First-principles data

1. La5ScAg6 (Immm): r²SCAN (remark: metallic, and in good metals electrons carry most of the heat) ratio of bulk to shear moduli (K/G) 3.37, longitudinal wave speed c_L 3.24 km s⁻¹, shear wave velocity 1.50 km s⁻¹, average sound speed v_avg 1.69 km s⁻¹, T_D 169 K, minimum lattice thermal conductivity 0.39 W/mK
2. Y₂MgPdO₆ (yttrium magnesium palladium oxide) (No. 14): r²SCAN energy separation between the two highest valence bands 0.00 eV